Simulation summary

compound  space group  case  method  remark  result
In₃AlP₃N  #25  -  r²SCAN+SOC  -  volume 21 Å³ per atom
RuB  #194  -  DFT-r2SCAN  -  daylight through a 10 nm film 26 %; width of hyperbolic range 0.69 eV; mean interband ε2 from 800 to 2500 nm 1.6
GeSbS  #52  -  r²SCAN+rVV10  -  elastic constant (C11) 55.6 GPa; elastic constant (C12) 33.7 GPa; elastic constant (C13) 10.9 GPa; elastic constant (C22) 56.9 GPa; elastic constant (C23) 12.5 GPa; elastic constant (C33) 16.4 GPa
TaMoRu₃Rh₃  #187  -  r²SCAN+D3(BJ)  -  volume 14 Å³ per atom
Ni₃CuAl₂  #123  (110) face, d_slab = 8.2 Å  DFT (LDA)  -  work function 4.8 eV
Co₃RuSb₁₂  #148  -  DFT-r2SCAN  metallic, and in good metals electrons carry most of the heat  bulk over shear modulus 1.78; longitudinal sound speed 4.63 km/s; transverse sound speed 2.62 km/s; mean sound speed 2.91 km/s; Debye temperature 302 K; minimum lattice thermal conductivity 0.66 W/(m K)
La2PtAl6Ge4  R-3m  -  DFT-r2SCAN  -  states at the Fermi level per eV per atom of its element (La 5d) 0.48; states at the Fermi level per eV per atom of its element (La 4f) 0.072; states at the Fermi level per eV per atom of its element (Pt 5d) 0.076; states at the Fermi level per eV per atom of its element (Al 3p) 0.13; states at the Fermi level per eV per atom of its element (Ge 4s) 0.022; states at the Fermi level per eV per atom of its element (Ge 4p) 0.12
Sc₃ZnC₄  #71  -  DFT-r2SCAN  -  states at the Fermi level per eV per atom of its element (Sc 3d) 0.29; states at the Fermi level per eV per atom of its element (Zn 3d) 0.023; states at the Fermi level per eV per atom of its element (C 2p) 0.22
ScTaSn  #129  -  DFT-r2SCAN  -  log moment slope with log volume 0.10; hydrostatic bulk modulus 110 GPa
Mg₄AuGa  #123  -  DFT-r2SCAN  -  wavelength (dip in reflectance) 520 nm; reflectance (dip in reflectance) 46 %
CdPdCl₄  #14  -  r²SCAN+rVV10  -  volume 23 Å³ per atom
Sr2PtCu3  R-3m  -  DFT-PBEsol  -  formation energy -0.2 eV per atom
CsKAg₄Te₂Se  #12  -  r²SCAN+rVV10  -  volume 29 Å³ per atom
Bi₂S₆O₂₁  #2  -  DFT-r2SCAN  -  electronic permittivity 2.96; ionic permittivity 10.5; refractive index 1.72; birefringence 0.065; reflectance below the gap 0.070; electronic polarisability 36.9 Å³ per formula unit
NaIn₃Sb₂Te₂  #115  using the AgIn₃Sb₂Te₂ cell parameters  evGW@r²SCAN  -  computed band gap 1.3 eV
ZnPt2In  Pmm2  +1% biaxial strain in the (010) plane  DFT-PBEsol  -  lowest optical phonon at the zone centre (negative if imaginary) 55.75 cm⁻¹
MgAu2SnTe4  I-4  -  DFT (LDA)  -  formation energy -0.1 eV per atom
Ag7Hf6F31  R-3  -  DFT-r2SCAN  -  elastic constant (C15) 1.7 GPa
Au3Cu  Pm-3m  +1% biaxial strain in the (110) plane  PET-MAD-S 1.6 (machine-learned potential)  -  energy relative to the unstrained cell 1.317 meV/atom; mean in-plane stress, positive in tension 1.336 GPa
Mg3Rh3Bi  R-3m  neutral Bi vacancy, 28-atom cell  DFT-r2SCAN  -  density of states within about 0.4 eV of the Fermi level 0.289 states/eV per atom
Cr4Al3  I4/mmm  -  DFT-r2SCAN  -  states at the Fermi level 0.28 per eV per atom
MgHgS₂  #33  -  DFT-r2SCAN  -  mean Bader charge (Mg) 1.68 e; mean Bader charge (Hg) 0.60 e; mean Bader charge (S) -1.14 e
YPaTe4  R-3m  -  r²SCANh  without LO-TO splitting  highest zone-center phonon frequency 134 cm⁻¹
ZrNb2SiC  Cmcm  -  DFT-r2SCAN  -  shear modulus 118 GPa; Young's modulus 297 GPa
VCo₂Zn  #123  +3% shear deformation between [110] and [001]  DFT-PBEsol  without LO-TO splitting  highest zone-center phonon frequency 294 cm⁻¹
GeSe₂  #43  -  r²SCAN+rVV10  -  depth of the self-trapped hole's level 0.41 eV; hole self-trapping energy 0.03 eV
CrAu₂  #139  +1.2% [001] uniaxial strain  DFT (LDA)  -  volume 16 Å³ per atom
YNi₅B₂  #71  -  r²SCAN, at 300 K with vibrations  -  volume at 300 K with vibrations by r2SCAN 11.15 Å³ per atom
Ti₃TaZn  #12  -  DFT-r2SCAN  -  formation energy 0.0 eV per atom
TiNb₂Pt  #131  -  DFT-r2SCAN  -  shear modulus 99.0 GPa; Young's modulus 256 GPa; Poisson ratio 0.29; density 10.6 g/cm³; hydrostatic bulk modulus 203 GPa; universal anisotropy index 0.39
Hf3TiTe8  R-3m  sheet, 2 layers  r²SCAN+D3(BJ)  -  cleavage energy 0.3 J/m²
AgAsF6  R-3  holes  r²SCAN + SOC  The holes are so heavy that they may hop rather than move in bands, which the calculation assumes  Seebeck coefficient at 300 K (doping 1e+18 per cm³) 890 μV/K; Seebeck coefficient at 300 K (doping 1e+19 per cm³) 692 μV/K; Seebeck coefficient at 300 K (doping 1e+20 per cm³) 493 μV/K; Seebeck coefficient at 300 K (doping 1e+21 per cm³) 293 μV/K